SrRu2S4O2 [C2], -2% biaxial strain in the (001) plane by PBEsol+DMFT => Sommerfeld coefficient γ 9.558 mJ/(mol K²)
RhSn2 [Fm-3m], +1% biaxial strain in the (001) plane by PBEsol+DMFT => Sommerfeld coefficient γ 2.742 mJ/(mol K²)
HfFe4Al8 [I4/mmm], at 5 GPa by PBEsol+DMFT => Sommerfeld coefficient γ 136.1 mJ/(mol K²)
HfNb2Si2 [P4/mbm] by PBEsol+DMFT => Sommerfeld coefficient γ 2.510 mJ/(mol K²)
MoIr2Co [Ama2], +3% uniaxial strain along [100], other dimensions held by PBEsol+DMFT => Sommerfeld coefficient γ 12.532 mJ/(mol K²)
Ta5VRhSb [Pmm2] by PBEsol+DMFT => Sommerfeld coefficient γ 31.160 mJ/(mol K²)
TaVB2 [Pm] by PBEsol+DMFT => Sommerfeld coefficient γ 3.052 mJ/(mol K²)
CoCu3 [I4/mmm] by PBEsol+DMFT => Sommerfeld coefficient γ 60.20 mJ/(mol K²)
HfZrCoSi2 [I-4m2] by PBEsol+DMFT => Sommerfeld coefficient γ 21.080 mJ/(mol K²)
L12 TiNi3 [Pm-3m] by PBEsol+DMFT => Sommerfeld coefficient γ 3.540 mJ/(mol K²)
NbRuCo4 [F-43m], -0.75% biaxial strain in the (111) plane by PBEsol+DMFT => Sommerfeld coefficient γ 72.42 mJ/(mol K²)
Y2Pd2In, (100) film, about 8 Å thick, with Pt for the outermost Pd by PBEsol+DMFT => Sommerfeld coefficient γ 6.590 mJ/(mol K²)
TiPtS3Se [P3m1] by PBEsol+DMFT => Sommerfeld coefficient γ 19.236 mJ/(mol K²)
IrPtNiSi3 [Pmm2] by PBEsol+DMFT => Sommerfeld coefficient γ 6.330 mJ/(mol K²)
Sc2CrReCSi2 [P1] by PBEsol+DMFT => Sommerfeld coefficient γ 9.583 mJ/(mol K²)
NbZrSe2Te2 [C2/m] by PBEsol+DMFT => Sommerfeld coefficient γ 8.736 mJ/(mol K²)
Sc4CoCu3 [P4/mmm] by PBEsol+DMFT => Sommerfeld coefficient γ 18.568 mJ/(mol K²)
Hf2Co [I4/mcm] by PBEsol+DMFT => Sommerfeld coefficient γ 8.478 mJ/(mol K²)
BaVS3 [C2221], (1 1 0) surface plane, 11.4 Å film by PBEsol+DMFT => Sommerfeld coefficient γ 28.950 mJ/(mol K²)
ScTi2Al4 [I4/mmm] by PBEsol+DMFT => Sommerfeld coefficient γ 17.955 mJ/(mol K²)
GdFe2B2 [I4/mmm], (1 0 0) surface plane, 5.4 Å film by PBEsol+DMFT => Sommerfeld coefficient γ 38.375 mJ/(mol K²)
LaNiAs2 [P4/nmm] by PBEsol+DMFT => Sommerfeld coefficient γ 8.592 mJ/(mol K²)
Mn3Fe4Co2Ni [Pmmm] by PBEsol+DMFT => Sommerfeld coefficient γ 79.88 mJ/(mol K²)
MoRu [Pm-3m] by PBEsol+DMFT => Sommerfeld coefficient γ 15.210 mJ/(mol K²)